Computed values

Formula & Symmetry & System & Method & Result \\
\hline
Sr2VN3 & C2/c & N monovacancy (v_N), site 8f at 0.22 0.34 0.37 & HSE06 & transition level above valence band (+3/+1) 0.87 eV; transition level below conduction band (+3/+1) 1.67 eV \\
YGaS3 & Ama2 & S monovacancy (V_S), site 4b at 0.25 0.07 0.71, in the growth that favours it most & r2SCAN+rVV10 with HSE06 band edges & formation energy with Fermi level in mid gap 1.69 eV \\
CuCo4GaS8 & F-43m & - & r²SCAN & field gradient Vzz (Cu) 0.00 ×10²¹ V/m²; field gradient Vzz (Co) -2.84 ×10²¹ V/m²; field gradient's asymmetry (Co) 0.00; quadrupole coupling size (Co) 28.9 MHz; highest NQR line (Co) 6.18 MHz; field gradient Vzz (Ga) 0.00 ×10²¹ V/m² \\
orthorhombic ZnSb & Pbca & Ge on Sb's site & HSE06 & transition level above valence band (0/-1) 0.00 eV; transition level below conduction band (0/-1) 0.62 eV \\